When TlIn (#109) is calculated with DFT (r2SCAN), the conventional cell volume is 230.2 Å³ and the number of formula units Z is 4.
When Sr2Pt2Si3Ge3 (C2) is calculated with DFT (r2SCAN), the unit cell volume (20 atoms) is 391.9 Å³ and the volume per atom is 19.59 Å³.
We ran DFT (PBEsol) on RbMnP (#129) and found that its conventional cell volume (Z = 2) is 159.4 Å³.
When ZnCd3Te4 (R3m) is calculated with DFT (PBEsol), the unit-cell volume (hexagonal axes) is 781.7 Å³, the number of formula units Z is 3 and the volume per atom is 32.57 Å³.
When CdAlPS (#24) is calculated with r2SCANh, the unit-cell volume is 360.0 Å³, the number of formula units Z is 4 and the volume per atom is 22.50 Å³.
We ran r2SCAN+rVV10 on CsCeTeSe (#164) and found that its unit cell volume is 305.8 Å³ and its number of formula units Z is 2.
We ran r2SCAN+rVV10 on MgAl4 (P63/mmc) and found that its conventional cell volume is 170.1 Å³, its number of formula units Z is 2 and its volume per atom is 17.01 Å³.
When Ca4Hg3Zn4F18 (#2) is calculated with DFT (r2SCAN), the unit cell volume is 415.9 Å³, the number of atoms in the cell is 29 and the volume per atom is 14.34 Å³.
We ran DFT (r2SCAN) on B2 ZrRu (#221) and found that its cell volume V (2 atoms) is 34.66 Å³.
We ran PET-OMAD-S (machine-learned potential) on Sc3Ru2Cd (#123) and found that its cell volume V is 105.5 Å³ and its number of atoms in the cell is 6.
When MgZn5O6 (#115) is calculated with DFT (PBE), the cell volume (Z = 1) is 147.9 Å³.
When rock salt CdTe is calculated with PET-MAD-S 1.6 (machine-learned potential), the unit-cell volume is 225.8 Å³ and the number of atoms in the cell is 8.
When RbBaCuSnSe4 (#82) is calculated with hybrid DFT (HSE06), the unit cell volume (16 atoms) is 491.5 Å³.
When MoPtGe (#62) is calculated with r2SCAN+SOC, the volume of the unit cell is 182.3 Å³ and the number of formula units Z is 4.
When GaSb-I is calculated with optB88-vdW, the cell volume V (8 atoms) is 243.5 Å³.
When RuNb2N3 (#189) is calculated with DFT (PBEsol), the cell volume is 124.8 Å³, the number of atoms in the cell is 12 and the volume per atom is 10.40 Å³.